[r2SCAN meta-GGA] RhIn3 (Cmcm): CIE L* = 79, a* value = -1, b* value = -3, metric chroma C*_ab = 3
[r2SCAN meta-GGA] LaYIr2Ga4 (Amm2): CIE L* = 78, a* value = -1, b* value = 7, metric chroma C*_ab = 7
[r2SCAN meta-GGA] Mg3Au2In3 (P-62m): CIE L* = 93, a* value = 1, b* value = 1, metric chroma C*_ab = 1
[r2SCAN meta-GGA] HfCoRu2C (P4/mmm): CIE L* = 75, a* value = 1, b* value = -4, metric chroma C*_ab = 4
[r2SCAN meta-GGA] SrAu10Ge2 (Fmmm): CIE L* = 87, a* value = -1, b* value = 9, metric chroma C*_ab = 9
[r2SCAN meta-GGA] YNiGa2Al2 (Cmcm): CIE L* = 80, a* value = 2, b* value = -2, metric chroma C*_ab = 2
[r2SCAN meta-GGA] V3Ru3Pt2 (Pmmm): CIE L* = 85, a* value = 0.00, b* value = -1, metric chroma C*_ab = 1
[r2SCAN meta-GGA] MgIn4 (I4/m): CIE L* = 96, a* value = 0.00, b* value = 0.00, metric chroma C*_ab = 0.00